[DFT-r2SCAN] CaNi2Al10 [Cmcm]: average partial charge on calcium by Bader partitioning = 1.29 e, average partial charge on nickel by Bader partitioning = -2.42 e, average partial charge on aluminum by Bader partitioning = 0.36 e
[DFT-r2SCAN] 4H-SiC [P63mc], Cl on C's site next to Si on C's site: triple donor level (2+/3+) above Ev = 1.35 eV, double donor level (+/2+) above Ev = 1.81 eV, donor level (0/+) above Ev = 2.08 eV, acceptor level (-/0) above Ev = 2.38 eV
[WC] B7P2As3Sb2 [R3m]: computed minimum direct band gap = 1.378 eV
[DFT-HSE06] Rb2PbCr2O8 [R-3m]: computed E_gap = 3.63 eV
[DFT-r2SCAN] melt-quenched amorphous Fe59B27Nb14 (remark: a learned potential made the glass; this method failed its lab check): phonon contribution to the thermal conductivity at 300 K = 0.79 W m⁻¹ K⁻¹
[r²SCAN with HSE06 band edges] AlNb gate electrode on a-SiO2 (remark: a learned potential made the glass; doubtful): Schottky barrier height for holes = 5.24 eV
[DFT-r2SCAN] CsZnGaF6 [P312]: theoretical density = 4.017 g/cm3, mean nearest-neighbour distance = 2.037 angstrom, length of lattice vector a = 5.287 angstrom, c-axis lattice parameter = 6.523 angstrom, average of the 6 shortest interatomic distances from the Ga site = 1.903 angstrom
[DFT-r2SCAN] BaIn3Sn [Imm2]: electronic density of states N(EF) with SO coupling = 0.25 per eV per atom
[r²SCAN+rVV10 with HSE06 band edges] Ba(110) in contact with rock salt-structured MgO(001): Schottky barrier height for electrons = 2.05 eV
[DFT-r2SCAN] Ag3InAl2Se6 [I-4]: computed maximum gap around the Fermi energy = 1.249 eV, computed highest occupied to lowest unoccupied eigenvalue gap = 1.249 eV
[r²SCAN+SOC] Li6MoN4 [P4_2/nmc], electrons: S at carrier concentration 1e+18 cm⁻³ and T = 600 K = -730 μV K⁻¹, S at carrier concentration 1e+19 cm⁻³ and T = 600 K = -532 μV K⁻¹, S at carrier concentration 1e+20 cm⁻³ and T = 600 K = -335 μV K⁻¹, S at carrier concentration 1e+21 cm⁻³ and T = 600 K = -151 μV K⁻¹
[r²SCAN with HSE06 band edges] BaSiF6 [R-3m], arsenic on the silicon site, in the growth that favours it most (remark: further charges may be stable): formation energy for EF in the middle of the band gap = 0.64 eV
[DFT-r2SCAN] ordered BeSe0.5S0.5 [P-4m2]: mean onsite force constant of the beryllium atoms = 136 N/m, mean onsite force constant of the selenium atoms = 190 N/m, mean onsite force constant of the sulfur atoms = 179 N/m
[DFT-r2SCAN] La2NiZn7 [P-4m2]: ρλ figure of merit along the worst transport axis = 21.6 ×10⁻¹⁶ Ω m²
[r²SCAN with HSE06's shift] glassy Se39S35Ge26 (remark: a learned potential made the glass): n(1550 nm) = 2.253
[DFT-r2SCAN] MgAlSi [Pnma]: dimensionless electron–phonon coupling (EPC) strength λ = 0.37, percentage of the electron-phonon coupling constant λ from the three lowest branches = 19 %, SC transition temperature (Tc) = 0.20 K, anisotropic superconducting transition temperature = 0.21 K, superconducting transition temperature from the McMillan formula = 0.24 K, Allen-Dynes superconducting critical temperature = 0.24 K
[DFT-r2SCAN] Sc2ZnSb4 [P-4m2], -0.8% biaxial strain in the (001) plane: mean biaxial stress (tension positive) = -1.086 GPa
[DFT-r2SCAN] FePdAs [P2_1/m]: 4p-projected electron count per As site in the occupied bands = 3.7, occupied As 4p band centre relative to EF = -4.58 eV
[DFT-r2SCAN] NbAu2 [P6/mmm], (10-10) surface, 8.0 Å film: work function Φ = 5.25 eV
[DFT-HSE06] CoMnAlO4 [P4_122]: size of the largest magnetic moment inside any manganese atomic sphere = 3.98 μB
[r²SCAN+rVV10] cubic SrO(100) on tetragonal Ba4As2O(001), lattice match 2: interfacial work of separation = 0.517 J m-2, shortest nearest-neighbour distance across the interface = 2.64 angstrom, interfacial dipole = -0.758 eV
[DFT-HSE06] SnTe3 [P4/mmm] (remark: doubtful): lowest q = 0 optical phonon frequency ν_opt (minus sign if imaginary) = 24.83 cm^-1
[r²SCAN+rVV10] Fm-3m NaI(100) on R-3m RbTmO2(0001): interfacial work of separation = 0.116 J m-2, shortest nearest-neighbour distance across the interface = 3.96 angstrom, interfacial dipole = 0.161 eV
[DFT-r2SCAN] Mn4Co5Zn [P4/mmm]: B0 = 188 GPa